Simulation summary

KAu2SbSe4 (I-42m)
functional: r²SCAN
remark: doubtful: it relaxed to a cell whose proportions differ from the given one's by over 8%
heat of formation: -0.3 eV/atom

MgAuZn (P63/mmc)
functional: r²SCAN
elastic constant C11: 177 GPa
elastic constant C12: 98.4 GPa
elastic constant C13: 48.6 GPa
elastic constant C33: 110 GPa
elastic constant C44: 27.2 GPa

Bi2ZnVO6 (Cm)
functional: HSE06
computed band-gap energy: 2.5 eV

YBi2TaO8 (Cmmm)
functional: r²SCAN
n(Ta 5d) per atom summed over filled states: 2.3
E_F-referenced center of mass of the occupied Ta 5d partial DOS: -4.72 eV
n(O 2p) per atom summed over filled states: 4.9
E_F-referenced center of mass of the occupied O 2p partial DOS: -3.48 eV

Sr4As3 (Pbam)
functional: r2SCAN+rVV10
heat of formation: -1.4 eV/atom

Pt(311) contact on GaN(10-10) with N replaced by O at the interface, 0.67×10¹⁴ cm⁻²
functional: r²SCAN
remark: an idealized interface; this method failed its lab check on Si and Ge
change in n-type Schottky barrier height (doped − undoped): -0.17 eV

Ba6Mg2In (Fmmm)
functional: r²SCAN
heat of formation: -0.2 eV/atom

MgFeCo2C (C2/m)
functional: r²SCAN
elastic constant C46: 5.8 GPa

mitrofanovite Pt3Te4
functional: PBEsol + SOC
Tc with μ* = 0.10: 0.00 K
Tc with μ* = 0.16: 0.00 K

C3H12F3N (Pnma)
functional: r2SCAN+rVV10
n(F 2p) per atom summed over filled states: 5.6
occupied F 2p band center relative to the valence band maximum: -1.28 eV

NaLiMgCl4 (P2/m)
functional: PBEsol+D3(BJ)
mean electronic dielectric constant ε_∞: 2.698
static refractive index n(0) averaged over directions: 1.643

Y6Ir2AuTe3 (C2/m)
functional: r2SCAN+rVV10
unscreened Drude plasma energy: 2.89 eV
smallest principal Drude plasma energy ħω_p: 2.77 eV
position of the lowest plasmon resonance: 14.24 eV
fraction of incident sunlight absorbed by an opaque specimen: 57 %
visible light transmittance of a 10 nm film: 53 %
hyperbolic window width: 0.00 eV